Simulation summary

At the r²SCAN level, HoIrSi2 (space group Cmcm) shows a volume of the conventional unit cell (Z = 4) of 282.4 Å³ and a volume per atom of 17.65 Å³.
At the r²SCAN level, monoclinic Be₂Pb₂PAs₃ (space group C2, #5) shows a volume of the conventional unit cell of 363.3 Å³ and a number of formula units Z of 2.
According to HSE06, Y3NiTe (space group P21/m) has a volume of the conventional unit cell of 261.5 Å³ and a number of formula units Z of 2.
According to PBEsol, tetragonal VWMoMn (space group P4₂/mmc, #131) has a volume of the conventional unit cell (Z = 2) of 108.8 Å³.
At the r²SCAN+rVV10 level, rhombohedral NaAuSc₆I₁₂ (space group R-3, #148) shows a volume of the conventional unit cell (hexagonal axes, 60 atoms) of 1995 Å³.
According to PBEsol, rhombohedral Cd₂Zn₃S₃Se₂ (space group R3m, #160) has a volume of the conventional unit cell (hexagonal axes) of 680.3 Å³, a number of formula units Z of 3 and a volume per atom of 22.68 Å³.
According to r²SCAN, CsRbPb2Br6 (space group P4/mmm) has a volume of the conventional unit cell of 416.4 Å³, a number of atoms in the cell of 10 and a volume per atom of 41.64 Å³.
According to PET-OMat-S (machine-learned potential), orthorhombic Ti₂GaAl₃ (space group Cmmm, #65) has a volume of the conventional unit cell of 190.6 Å³ and a number of formula units Z of 2.
At the PET-OMat-S (machine-learned potential) level, tetragonal Zr₄WC₄ (space group I4/m, #87) shows a volume of the conventional unit cell of 245.5 Å³, a number of formula units Z of 2 and a volume per atom of 13.64 Å³.
At the r²SCAN level, cubic Ca₂AuAs (space group Fm-3m, #225) shows a volume of the conventional unit cell (Z = 4) of 377.0 Å³ and a volume per atom of 23.56 Å³.
According to MACE-MPA-0 (machine-learned potential), trigonal AlB₂PAs₂ (space group P3m1, #156) has a volume of the conventional unit cell (Z = 1) of 95.70 Å³.
According to PBEsol, 3C-Ag has a volume of the conventional unit cell of 66.48 Å³ and a number of atoms in the cell of 4.